First-principles data

TM predicts that rhombohedral GeSiCSn (R3m) has a conventional cell volume (hexagonal axes, Z = 3) of 218.7 Å³.